DFT results

With PBEsol+DMFT, we obtain for Sr<sub>2</sub>RuMnO<sub>6</sub> [I4/m, No. 87] (remark: not the ground state) a largest lasting moment of a d shell in the paramagnet of 2.894 μB and a largest instantaneous moment of a d shell of 3.099 μB.
Calculations on TiFe<sub>2</sub>Co<sub>2</sub>Au [Imm2, No. 44] (biaxially strained by +1% in the (001) plane) with PBEsol+DMFT yield a largest lasting moment of a d shell in the paramagnet of 1.899 μB and a largest instantaneous moment of a d shell of 2.394 μB.
With PBEsol+DMFT, we obtain for VP4 [C2/c] a largest lasting moment of a d shell in the paramagnet of 0.615 μB, a largest instantaneous moment of a d shell of 1.966 μB and a mass enhancement of the quasiparticles of 1.622.
With PBEsol+DMFT, we obtain for SrRh<sub>2</sub>Sn<sub>2</sub> [I4/mmm, No. 139] a largest lasting moment of a d shell in the paramagnet of 0.041 μB, a largest instantaneous moment of a d shell of 1.139 μB and a mass enhancement of the quasiparticles of 1.068.
With PBEsol+DMFT, we obtain for Na<sub>2</sub>Fe<sub>2</sub>OTe<sub>2</sub> [I4/mmm, No. 139] a largest lasting moment of a d shell in the paramagnet of 3.405 μB and a largest instantaneous moment of a d shell of 3.468 μB.
Calculations on Sn<sub>3</sub>VN [C2/m, No. 12] with PBEsol+DMFT yield a largest lasting moment of a d shell in the paramagnet of 0.287 μB, a largest instantaneous moment of a d shell of 1.808 μB and a mass enhancement of the quasiparticles of 1.191.
Calculations on NiNO<sub>2</sub>F<sub>6</sub> [Cmmm, No. 65] (pressurized to 1.5 GPa) with PBEsol+DMFT yield a largest lasting moment of a d shell in the paramagnet of 0.929 μB and a largest instantaneous moment of a d shell of 1.528 μB.
Calculations on BeMn3Te4 [P-4m2] (+2.25% uniaxial strain along [110]) with PBEsol+DMFT yield a largest lasting moment of a d shell in the paramagnet of 4.801 μB and a largest instantaneous moment of a d shell of 4.821 μB.
Calculations on CaCoAuGe<sub>2</sub> [I-4m2, No. 119] with PBEsol+DMFT yield a largest lasting moment of a d shell in the paramagnet of 0.784 μB, a largest instantaneous moment of a d shell of 1.530 μB and a mass enhancement of the quasiparticles of 2.305.
Calculations on CrPt<sub>2</sub>Cd [P4/mmm, No. 123] (with the lattice vectors of CrPt<sub>2</sub>Ag) with PBEsol+DMFT yield a largest lasting moment of a d shell in the paramagnet of 3.167 μB and a largest instantaneous moment of a d shell of 3.490 μB.
With PBEsol+DMFT, we obtain for MnCr2Se4 [P-1] (-3% biaxial strain in the (001) plane, other dimensions held) a largest lasting moment of a d shell in the paramagnet of 4.437 μB and a largest instantaneous moment of a d shell of 4.507 μB.
Calculations on Cr<sub>3</sub>GeC [Cmcm, No. 63] with PBEsol+DMFT yield a largest lasting moment of a d shell in the paramagnet of 0.672 μB and a largest instantaneous moment of a d shell of 2.050 μB.